film of cubic SrZrO3(100) on NdOBr(001); r2SCAN+rVV10; work of separation 0.440 J/m²; shortest distance across 3.09 Å; interface dipole 0.523 eV
film of HfSiO4(100) on AgGaSe2(101); r2SCAN+rVV10; work of separation 0.41 J/m²; shortest distance across 1.93 Å; interface dipole -0.13 eV
film of PdCoO2(01-12) on YInO3(11-20); r2SCAN+rVV10 (remark: this method failed a lab check: work of separation); work of separation 1.10 J/m²
film of Cu2SiSe3(010) on CdTe(110); r2SCAN+rVV10; work of separation 0.315 J/m²; shortest distance across 2.56 Å; interface dipole 0.226 eV
film of Ru(0001) on Ta2C(0001); r2SCAN+rVV10; work of separation 6.15 J/m²; shortest distance across 2.52 Å; contact potential 0.10 eV
film of Mg2NF(001) on RuTe2(100); r2SCAN+rVV10; work of separation 0.43 J/m²; shortest distance across 3.01 Å; interface dipole -0.91 eV
film of Y2O3(110) on InTaO4(110); r2SCAN+rVV10; work of separation 2.80 J/m²; shortest distance across 1.98 Å; interface dipole -1.75 eV
film of As2Te3(201) on LiCl(100); r2SCAN+rVV10; work of separation 0.19 J/m²; shortest distance across 3.16 Å; interface dipole 0.09 eV
film of hexagonal Co(10-10) on CuAu3(100); r2SCAN+rVV10; work of separation 3.46 J/m²; shortest distance across 2.32 Å; contact potential -0.152 eV
film of LiTl(100) on CdGeAs2(110); r2SCAN+rVV10 (remark: this method failed a lab check: work of separation); work of separation 1.27 J/m²
Fm-3m Xe(100) on I-42m Cu2HgSiTe4(001); r2SCAN+rVV10; work of separation 0.191 J/m²; shortest distance across 3.83 Å; interface dipole -0.231 eV
film of tetragonal GeO2(100) on Si(100), fit 2; r2SCAN+rVV10; work of separation 1.33 J/m²; shortest distance across 1.64 Å; interface dipole 0.993 eV